NbNi6Sb (P-6m2)
functional: phonons alone in PBEsol, at 300 K
mean free path of electrons at 300 K: 5.1 nm

ZrGaAl$_{2}$ (I4/mmm)
functional: phonons alone in PBEsol, at 300 K
mean free path of electrons at 300 K: 14.0 nm

barium monosilicide (Cmcm)
functional: phonons alone in PBEsol, at 300 K
mean free path of electrons at 300 K: 8.3 nm

SrAg2As2 (I4/mmm)
functional: phonons alone in PBEsol, at 300 K
mean free path of electrons at 300 K: 3.5 nm

B1 yttrium arsenide
functional: phonons alone in PBEsol, at 300 K
mean free path of electrons at 300 K: 28.0 nm

AuCu3-type YTl$_{3}$
functional: phonons alone in PBEsol, at 300 K
mean free path of electrons at 300 K: 8.0 nm

CdI2-type nickel ditelluride
functional: phonons alone in PBEsol, at 300 K
mean free path of electrons at 300 K: 7.6 nm

rocksalt zirconium nitride
functional: phonons alone in PBEsol, at 300 K
mean free path of electrons at 300 K: 6.2 nm

AlB2-type HfB2 (P6/mmm)
functional: phonons alone in PBEsol, at 300 K
mean free path of electrons at 300 K: 48.4 nm

NiGa (P6/mmm)
functional: phonons alone in PBEsol, at 300 K
mean free path of electrons at 300 K: 16.6 nm

MgHf$_{2}$N$_{3}$ (P$\bar{3}$m1)
functional: phonons alone in PBEsol, at 300 K
mean free path of electrons at 300 K: 4.7 nm

PtPb (P6$_{3}$/mmc)
functional: phonons alone in PBEsol, at 300 K
mean free path of electrons at 300 K: 7.4 nm

TiNb$_{2}$Au$_{2}$ (I4mm)
functional: phonons alone in PBEsol, at 300 K
mean free path of electrons at 300 K: 5.4 nm

lutetium monogermanide (Cmcm)
functional: phonons alone in PBEsol, at 300 K
mean free path of electrons at 300 K: 8.7 nm

ordered LiMg$_{0.5}$Cd$_{0.5}$ (Fm$\bar{3}$m)
functional: phonons alone in PBEsol, at 300 K
mean free path of electrons at 300 K: 12.5 nm

ordered Hf$_{0.5}$Zr$_{0.5}$C (P4/mmm)
functional: phonons alone in PBEsol, at 300 K
mean free path of electrons at 300 K: 22.8 nm

Ca$_{2}$LaN$_{2}$ (P$\bar{3}$m1)
functional: phonons alone in PBEsol, at 300 K
mean free path of electrons at 300 K: 21.7 nm

UZr2C3 (Immm)
functional: phonons alone in PBEsol, at 300 K
mean free path of electrons at 300 K: 9.4 nm

ScTi$_{2}$N$_{3}$ (P$\bar{3}$m1)
functional: phonons alone in PBEsol, at 300 K
mean free path of electrons at 300 K: 5.6 nm

LiMg$_{2}$Ag (Fm$\bar{3}$m)
functional: phonons alone in PBEsol, at 300 K
mean free path of electrons at 300 K: 20.8 nm

RhIn$_{2}$ (Fm$\bar{3}$m)
functional: phonons alone in PBEsol, at 300 K
mean free path of electrons at 300 K: 12.5 nm

SrPd$_{3}$Be$_{2}$ (P6/mmm)
functional: phonons alone in PBEsol, at 300 K
mean free path of electrons at 300 K: 16.6 nm

Zr$_{4}$Re$_{3}$ (P6/mmm)
functional: phonons alone in r2SCAN, at 300 K
mean free path of electrons at 300 K: 5.3 nm

Pa$_{2}$GaSb$_{3}$ (P$\bar{4}$m2)
functional: phonons alone in PBEsol, at 300 K
mean free path of electrons at 300 K: 8.9 nm